crystal & symmetry & case & method & remark & result & lab value \\
\hline
HgInI & P3m1, No. 156 & - & r²SCAN+rVV10 & - & theoretical band gap with spin-orbit coupling 0.00 eV & - \\
a-SnO$_{2}$-In$_{2}$O$_{3}$ (28.2 mol% In$_{2}$O$_{3}$, balance SnO$_{2}$) & - & - & r²SCAN+rVV10 & a learned potential made the glass & Cahill-Pohl minimum thermal conductivity at 300 K 0.95 W/(m K); Cahill-Pohl minimum thermal conductivity at high temperature 1.1 W/(m K); longitudinal speed of sound 5.24 km/s; transverse speed of sound 2.67 km/s & - \\
BaMgMnTe$_{3}$ & Cmcm, No. 63 & - & r²SCAN+rVV10 shifted to the HSE06 gap & - & theoretical onset above band gap 0.42 eV; onset of direct absorption at 10 per μm 2.96 eV; direct absorption at 589 nm 0.00 per μm; efficiency of an ideal solar cell 0.5 μm thick by direct absorption 12.4 % & - \\
Heusler HfPd2Sn & Fm-3m & - & HISS+SOC & - & lowest optical phonon at the zone centre (negative if imaginary) 98.29 cm⁻¹ & - \\
Mn$_{11}$Ge$_{8}$ & Pnma, No. 62 & (100) slab & RPBE & - & adsorption energy of H by RPBE -0.65 eV; adsorption energy of S by RPBE -1.66 eV; adsorption energy of H less that of S by RPBE 1.01 eV & - \\
Sr$_{2}$Ag$_{3}$ZnGe$_{4}$ & P$\bar{4}$m2, No. 115 & - & DFT-r2SCAN & - & interband ε2 (0.5 eV) 93; interband ε2 (0.75 eV) 37; interband ε2 (1 eV) 27; interband ε2 (1.25 eV) 17; interband ε2 (1.5 eV) 11; interband ε2 (2 eV) 5.5 & - \\
manganese dinitrate & Pa$\bar{3}$, No. 205 & - & r²SCAN+U & - & energy above hull 0.0 meV/atom; density 2.64 g/cm³ & Mn(NO3)2 (orthorhombic): density = 2.2 g/cm³ (298 K) \\
MgZn$_{6}$Te$_{7}$ & R3m, No. 160 & - & r²SCANh & - & theoretical smallest direct gap 2.381 eV & - \\
Ta$_{2}$WTe$_{6}$ & C2/m, No. 12 & - & r²SCAN+rVV10 & metallic, and in good metals electrons carry most of the heat & bulk over shear modulus 1.61; longitudinal sound speed 2.81 km/s; transverse sound speed 1.64 km/s; mean sound speed 1.82 km/s; Debye temperature 181 K; minimum lattice thermal conductivity 0.38 W/(m K) & - \\
Ni (111)/HfO$_{2}$ (001) (baddeleyite type) interface & - & - & r²SCAN+rVV10 & - & spacing 1.43 Å & - \\
ScInS$_{3}$ & Cmc2$_{1}$, No. 36 & V$_{\mathrm{S}}$ center, under growth conditions most conducive to the defect, on the 4a site at (0, 0.27, 0.27) & r²SCAN+rVV10 with HSE06 band edges & further charges may be stable & formation energy with Fermi level in mid gap 1.98 eV & - \\
BiZnInS$_{4}$ & Imma, No. 74 & - & DFT-HSE06 & - & electronic permittivity 7.63; refractive index 2.76; birefringence 0.059; reflectance below the gap 0.219; electronic polarisability 26.8 Å³ per formula unit & - \\
Cs$_{2}$Fe$_{2}$TeI$_{7}$ & P1, No. 1 & pair in the close arrangement & TASK & not the ground state & net spin moment of the cell 20 μB; largest spin moment on one atom 3.855 μB & - \\
HfAuAl & F-43m & at 300 K & DFT-r2SCAN & - & cubic forces at classical thermal displacements percent of harmonic 14; four phonon percent of heat carrying phonons scattering 9; tunnelling percent of conductivity 0.00 & - \\
diiron silicide & P$\bar{3}$m1, No. 164 & (0001)-plane biaxial strain: +1%, cell clamped out of plane & HISS & - & density of states within about 0.2 eV of the Fermi level 0.200 states/eV per atom; spin polarisation near the Fermi level -14.23 %; largest spin moment on one atom 3.156 μB & - \\
WAlC2 & P63/mmc & (20-23) surface & DFT-r2SCAN & - & surface energy 1.76 J/m² & - \\
ZnGaSbTe & R3m, No. 160 & - & PET-MAD-S 1.6 (machine-learned potential) & - & lowest optical phonon at the zone centre (negative if imaginary) 44.89 cm⁻¹; mean lattice thermal conductivity at 300 K 18.65 W/(m K); lattice thermal conductivity across the c axis at 300 K 18.81 W/(m K); lattice thermal conductivity along the c axis at 300 K 18.35 W/(m K); mean lattice thermal conductivity at 300 K with a single isotope of each element 19.26 W/(m K) & - \\
C$_{10}$H$_{24}$CoN$_{2}$O$_{16}$S$_{2}$ & P$\bar{1}$, No. 2 & - & r²SCAN+U+rVV10 shifted to the HSE06 gap & - & onset of direct absorption at 1 per μm 4.37 eV; theoretical onset above band gap 0.06 eV; onset of direct absorption at 10 per μm 4.71 eV; direct absorption at 589 nm 0.00 per μm; efficiency of an ideal solar cell 0.5 μm thick by direct absorption 0.0 % & - \\
V2Ru & I4/mmm & (103) surface, ending in V2Ru over V2Ru & DFT-r2SCAN & - & surface energy 2.99 J/m² & - \\
D019 Ti$_{3}$Ga & P6$_{3}$/mmc, No. 194 & (10$\bar{1}$0) slab, terminated by TiGa over 2 Ti & DFT-r2SCAN & - & surface energy 2.06 J/m² & - \\
Sr$_{3}$Si$_{2}$As$_{4}$ & C2/c, No. 15 & Te$_{\mathrm{As}}$ center, 8f site at (0.24, 0.43, 0.25), most favorable growth conditions for the defect & r²SCAN+rVV10 with HSE06 band edges & - & formation energy with Fermi level at valence band top (charge +1) 0.06 eV; formation energy with Fermi level at valence band top (charge 0) 1.52 eV & - \\
CsPrZnTe$_{3}$ & Cmcm, No. 63 & - & DFT-r2SCAN & - & shear modulus 9 GPa; Young's modulus 23 GPa & - \\
Rb$_{2}$Hg$_{3}$Cl$_{8}$ & C2/m, No. 12 & - & DFT-HSE06 & - & theoretical least direct gap 4.30 eV; theoretical band gap with spin-orbit coupling 4.14 eV; theoretical least direct gap with spin-orbit coupling 4.27 eV & - \\
Ca2Ti2SnO8 & C2/m & - & DFT-r2SCAN & - & mean on site force constant (Ca) 135 N/m; mean on site force constant (Ti) 349 N/m; mean on site force constant (Sn) 445 N/m; mean on site force constant (O) 203 N/m & - \\
Hf2RuN3 & Immm & - & DFT-PBEsol & - & lowest optical phonon at the zone centre (negative if imaginary) -104.2 cm⁻¹ & - \\
Na$_{3}$Y$_{2}$ScSe$_{6}$ & C2/m, No. 12 & - & r²SCAN+rVV10 & without LO-TO splitting & highest zone-center phonon 248 cm⁻¹ & - \\
Ga$_{5}$P$_{3}$Se$_{3}$ & Pmm2, No. 25 & - & DFT-r2SCAN & - & volume 22.4 Å³ per atom & - \\
Mg3In2Ga4 & C2/c & - & DFT-r2SCAN & - & states at the Fermi level 0.35 per eV per atom & - \\
Ac$_{3}$BiSn$_{4}$O$_{14}$ & R$\bar{3}$m, No. 166 & - & DFT-r2SCAN & - & formation energy -2.48 eV per atom & - \\
tetragonal TaNi$_{3}$ & - & - & DFT-r2SCAN & - & bulk modulus 244 GPa & - \\
C$_{8}$H$_{6}$Se$_{2}$ & P2$_{1}$/c, No. 14 & - & HLE17 & - & theoretical smallest direct gap 2.582 eV & - \\
ZnInAsSe & R3m, No. 160 & - & r²SCAN+rVV10 & - & formation energy -0.54 eV per atom & - \\